Computed values

Calculations on C₅H₉LuN₂O₈ (C222₁) with DFT-HSE06 yield a calculated smallest direct band-gap energy Eg,dir of 6.38 eV and a calculated fundamental gap including spin–orbit effects of 6.28 eV.
With DFT-HSE06, we obtain for As1 Cr1 Ni1 O6 (P4₂nm) a calculated smallest direct band-gap energy Eg,dir of 0.46 eV.
With DFT-HSE06, we obtain for In1 Po2 Y1 (R3̄m) a calculated smallest direct band-gap energy Eg,dir of 0.77 eV and a calculated fundamental gap including spin–orbit effects of 0.00 eV.
Calculations on rutile-type PdF₂ with DFT-HSE06 yield a calculated smallest direct band-gap energy Eg,dir of 3.23 eV.
With r²SCAN+rVV10, we obtain for Ag1 Cl6 Cs2 Pu1 (Fm3̄m) a calculated smallest direct band-gap energy Eg,dir of 1.06 eV and a calculated fundamental gap including spin–orbit effects of 0.81 eV.
Calculations on Sr8As5Cl (I-4) with DFT-HSE06 yield a calculated smallest direct band-gap energy Eg,dir of 1.82 eV and a calculated fundamental gap including spin–orbit effects of 1.75 eV.
With DFT-HSE06, we obtain for Cd1 Li2 O2 (P3̄m1) a calculated smallest direct band-gap energy Eg,dir of 3.91 eV and a calculated fundamental gap including spin–orbit effects of 3.61 eV.
Calculations on warwickite MgGaO(BO₃) with DFT-HSE06 yield a calculated smallest direct band-gap energy Eg,dir of 5.30 eV and a calculated fundamental gap including spin–orbit effects of 5.28 eV.